Computed values

- trigonal MgZnPdF<sub>6</sub> in P-31c: r2SCAN and HSE06 vibrational frequency with the highest IR intensity 394 cm⁻¹, IR intensity of the most intense mode 858 km/mol, infrared intensity sum 2325 km/mol, max. polar LO freq. 550 cm⁻¹
- monoclinic Cu<sub>2</sub>TeS<sub>3</sub> in Cc: r2SCAN vibrational frequency with the highest IR intensity 210 cm⁻¹, IR intensity of the most intense mode 227 km/mol, infrared intensity sum 1069 km/mol, max. polar LO freq. 339 cm⁻¹
- La2PdO2 in I4/mmm: r2SCAN vibrational frequency with the highest IR intensity 309 cm⁻¹, IR intensity of the most intense mode 3226 km/mol, infrared intensity sum 5448 km/mol, max. polar LO freq. 540 cm⁻¹
- rhombohedral Tl<sub>2</sub>AgI<sub>3</sub> in R-3: r2SCAN+rVV10 and r2SCAN vibrational frequency with the highest IR intensity 55 cm⁻¹, IR intensity of the most intense mode 166 km/mol, infrared intensity sum 436 km/mol, max. polar LO freq. 134 cm⁻¹
- SrHfGeO5 in C2/c: r2SCAN vibrational frequency with the highest IR intensity 554 cm⁻¹, IR intensity of the most intense mode 1444 km/mol, infrared intensity sum 6858 km/mol, max. polar LO freq. 821 cm⁻¹